Calculated properties

compound  space group  system  experiment  theory  remark  result
monoclinic MnBr2·4H2O  P21/c  -  -  HSE06  -  calculated least direct gap 5.00 eV
tetragonal Fe2RuBe2Si3  P4/mmm  -  -  r²SCAN  -  shear modulus 172 GPa; Young's modulus 415 GPa
wurtzite AlN  P63mc  interstitial Pt  -  r2SCAN with HSE06 band edges  further charges may be stable  transition level above valence band (+1/0) 1.81 eV; transition level below conduction band (+1/0) 3.79 eV; transition level above valence band (0/-1) 4.81 eV; transition level below conduction band (0/-1) 0.79 eV; transition level above valence band (-1/-2) 5.34 eV; transition level below conduction band (-1/-2) 0.26 eV
monoclinic C12H21NO2  Cc  -  -  r2SCAN + spin-orbit coupling  -  valence spin splitting 0.00 meV; conduction spin splitting 0.00 meV
cubic Hg3Te2Br2  I213  hole-type charge carriers  -  HSE06 + spin-orbit coupling  -  highest power factor over relaxation time (300 K) 29 ×10¹⁰ W/(m K² s); highest power factor over relaxation time (600 K) 44 ×10¹⁰ W/(m K² s); highest power factor over relaxation time (900 K) 49 ×10¹⁰ W/(m K² s)
tetragonal Ba2In7Si  P-4m2  -  -  r²SCAN  -  density 6.25 g/cm³
rhombohedral sodium indate (NaInO2)  R-3m  (10-11) face, terminated by a half layer of Na, with O beneath  -  r²SCAN  -  outer atoms move out from slab middle (Na) -0.09 Å
anti-ThCr2Si2-type Gd2BiO2  -  -2% (001) biaxial strain  -  GGA-PBEsol  -  density of states within about 0.2 eV of the Fermi level 0.135 states/eV per atom; spin polarisation near the Fermi level -11.96 %; largest spin moment on one atom 6.823 μB; energy relative to the unstrained cell 9.103 meV/atom; mean in-plane stress, positive in tension -3.711 GPa
hexagonal Co3Ge  P63/mmc  -  -  r²SCAN  -  volume 11.3 Å³/atom
orthorhombic Sr2Zn3Ge  Fmmm  -  -  r²SCAN  -  absorption of a small sphere in water (400 to 700 nm) 30 μm²/μm³; absorption of a small sphere in water (700 to 1350 nm) 5.6 μm²/μm³
MoCr2  Fd-3m  -  -  r²SCAN  -  bulk modulus 273 GPa
SrBe13  Fm-3c  -  -  r²SCAN  -  plasma energy 2.9 eV; root mean square Fermi speed 0.57 ×10⁶ m/s; states of both spins at Fermi level 0.10 per eV per atom; electron phonon coupling lambda 0.18; transport electron phonon coupling 0.19; phonon energy below which half of the transport coupling lies 58 meV
orthorhombic DyAsS  Pnma  n-type carriers  -  r2SCAN + spin-orbit coupling  The undoped crystal's own electrons and holes change the coefficient by 10 μV/K or more up to 10¹⁹ per cm³ at 300 K, up to 10²⁰ at 600 K and up to 10²⁰ at 900 K, and the second set's often at heavier doping and lower temperature too. Those values hang on the gap, and on giving electrons and holes the same relaxation time. r2SCAN usually makes a gap too narrow. In the DFT code and without spin-orbit coupling, HSE06 gives these bands a gap of 0.03 eV  Seebeck coefficient at 600 K (doping 1e+18 per cm³) -81 μV/K; Seebeck coefficient at 600 K (doping 1e+19 per cm³) -126 μV/K; Seebeck coefficient at 600 K (doping 1e+20 per cm³) -157 μV/K; Seebeck coefficient at 600 K (doping 1e+21 per cm³) -42 μV/K
Mn2SiSe4  Pnma  -  -  r²SCAN  -  mean Bader basin volume (Mn) 12.8 Å³; mean Bader basin volume (Si) 8.6 Å³; mean Bader basin volume (Se) 31.6 Å³
tetragonal CaLa2Pt4Ga3  P-4m2  -  -  r²SCAN  -  absorption of a small sphere in water (400 to 700 nm) 20 μm²/μm³; absorption of a small sphere in water (700 to 1350 nm) 7.8 μm²/μm³
Li2BeSiTe4  I-4  at 6 GPa  -  r²SCAN  -  lowest optical phonon at the zone centre (negative if imaginary) 49.20 cm⁻¹; mean electronic relative permittivity 6.747; long-wavelength refractive index (mean over directions) 2.598
tetragonal Pd2MoO6  P42/mnm  -  -  r²SCAN  -  hole mass (in the ab plane) 1.7 m_e; hole mass (along c) 4.5 m_e
Rb3Li3Sb2  R-3m  -  -  r2SCAN+rVV10  -  hole mass (in the ab plane) 3.5 m_e; hole mass (along c) 1.6 m_e
orthorhombic thallium titanyl phosphate (TlTiO(PO4))  Pnna  -  TlTiO(PO4) (Pna21): density 5.41 g/cm³ (single crystal)  r²SCAN  -  energy above hull 0.0 meV/atom; cohesive energy 5.61 eV/atom; density 5.45 g/cm³; formation energy with spin-orbit coupling -2.540 eV/atom
CdSe  P63mc  -  -  r2SCAN+rVV10 with HSE06 band edges  -  p type limit above valence band -0.20 eV; n type limit below conduction band -0.90 eV
orthorhombic tungsten difluoride dioxide (WO2F2)  Cmcm  at T = 600 K  -  r2SCAN+rVV10  -  median speed (heat carriers along the best direction) 2.6 km/s; median lifetime (heat carriers along the best direction) 0.97 ps
tetragonal Sc2Ag3  I4/mmm  -  -  r²SCAN  -  elastic constant (C11) 116 GPa; elastic constant (C12) 91.4 GPa; elastic constant (C13) 75.5 GPa; elastic constant (C33) 127 GPa; elastic constant (C44) 46.2 GPa; elastic constant (C66) 69.9 GPa
HgCdS2  P-4m2  -  -  r2SCAN+rVV10 shifted to the HSE06 gap  -  refractive index at long wavelengths 2.58; electronic permittivity 6.67; refractive index at 589 nm 2.68; birefringence at long wavelengths 0.012; birefringence at 589 nm 0.005; onset of direct absorption at 1 per μm 1.25 eV
(101)-oriented tetragonal MnAl3 surface  I4/mmm  terminated by a half layer of Al, with Al and Mn beneath  -  r²SCAN  -  surface energy 1.33 J/m2